Calculated properties

r2SCAN gives Ag3ZnGa7 (space group C2/m) an enthalpy of formation of 0.11 eV per atom.